r²SCAN gives TmAlSi (Cmcm) a Fermi-level density of states of 0.27 per eV per atom.